Calculated properties

At the DFT (r2SCAN) level, melt-quenched amorphous Si-La-Mg-O (cation ratio Si:La:Mg = 48:32:20) (remark: a learned potential made the glass) shows a calculated Eg including tail states of 4.429 eV.